Calculated properties

| Formula | Space group | System | Theory | Result |
|---|---|---|---|---|
| AuBi2Sb2 | C2/m | - | r2SCAN+rVV10 | energy above the hull (EAH) 62 meV per atom; cohesive energy of the solid 2.87 eV per atom; DOS at EF 0.48 per eV per atom; Sommerfeld constant without mass enhancement 5.65 mJ/(mol K²); crystal density 10.2 g cm⁻³; formation energy with SOC 0.023 eV per atom |
| cubic AlCo3 | Pm-3m | (001) in-plane biaxial strain of +1.5% | PBEsol+DMFT | electronic specific heat coefficient 41.40 mJ/(mol K²) |
| monoclinic Gd3Am2O10 | C2/m | - | r2SCAN | energy above the hull (EAH) 36 meV per atom; cohesive energy of the solid 6.11 eV per atom; DOS at EF 0.19 per eV per atom; Sommerfeld constant without mass enhancement 6.6 mJ/(mol K²); crystal density 9.59 g cm⁻³; formation energy with SOC -3.182 eV per atom |
| tetragonal V5Se4 | I4/m | - | PBEsol+DMFT | electronic specific heat coefficient 24.795 mJ/(mol K²) |
| TaPtCoAl | P4mm | - | PBEsol+DMFT | electronic specific heat coefficient 6.768 mJ/(mol K²) |
| RbEuZnS3 | Cmcm | - | r2SCAN+rVV10 | energy above the hull (EAH) 38 meV per atom; cohesive energy of the solid 3.91 eV per atom; DOS at EF 0.41 per eV per atom; Sommerfeld constant without mass enhancement 5.76 mJ/(mol K²); crystal density 4.22 g cm⁻³ |
| bulk NiBi | - | - | r2SCAN | relative volume of formation -18.8 %; enthalpy of formation 4.54 kJ/mol; energy above competing phases 4.6 kJ/mol; Young's modulus 111 GPa; B 102 GPa; rigidity modulus 42 GPa |
| tetragonal LaMo2Ga2C | P4/mmm | - | PBEsol+DMFT | electronic specific heat coefficient 8.064 mJ/(mol K²) |
| orthorhombic Ba2Cu2SO3 | Fmmm | - | PBEsol+DMFT | electronic specific heat coefficient 5.864 mJ/(mol K²) |
| V9W4 | R-3m | - | r2SCAN | energy above the hull (EAH) 38 meV per atom; cohesive energy of the solid 5.70 eV per atom; DOS at EF 0.57 per eV per atom; Sommerfeld constant without mass enhancement 17.4 mJ/(mol K²); crystal density 10.79 g cm⁻³; formation energy with SOC -0.010 eV per atom |
| tetragonal Sr2NiZnN | P4/mmm | - | r2SCAN | energy above the hull (EAH) 128 meV per atom; cohesive energy of the solid 3.28 eV per atom; DOS at EF 0.45 per eV per atom; Sommerfeld constant without mass enhancement 5.30 mJ/(mol K²); crystal density 4.94 g cm⁻³ |
| tetragonal Ca2MgCu4Ge3 | P-4m2 | - | r2SCAN | energy above the hull (EAH) 52 meV per atom; cohesive energy of the solid 3.66 eV per atom; DOS at EF 0.39 per eV per atom; Sommerfeld constant without mass enhancement 9.3 mJ/(mol K²); crystal density 5.42 g cm⁻³ |